When W2IrNi (Pmm2) (-1.5% uniaxial strain along [100]) is calculated with HSE06, the min. optical phonon freq. at Γ (imag. as negative) is 85.31 cm-1.

We ran r²SCAN on TaV3 (Fm-3m) and found that its min. optical phonon freq. at Γ (imag. as negative) is 172.1 cm-1.